| compound | symmetry | functional | mean Bader basin volume (Ba) [Å³] | mean Bader basin volume (Ga) [Å³] | mean Bader basin volume (Te) [Å³] | mean Bader basin volume (O) [Å³] | mean Bader basin volume (F) [Å³] |
|---|---|---|---|---|---|---|---|
| Ba2Ga3Te6O16F5 | P4/mbm | DFT (r2SCAN) | 23.9 | 6.8 | 18.6 | 14.1 | 13.1 |